| Formula | Space group | System | Functional | Lowest optical phonon at the zone centre (negative if imaginary) [cm⁻¹] |
|---|---|---|---|---|
| RhBr3 | #12 | pressure: 1 GPa | DFT (LDA) | 74.08 |
| MgVO3 | #63 | -1% uniaxial strain parallel to [001] | DFT (r2SCAN) | 93.35 |
| ordered YP0.75Sb0.25 | #65 | - | DFT (PBEsol) | 95.94 |
| In4AlP3Bi2 | #119 | - | vdW-DF2 | 26.23 |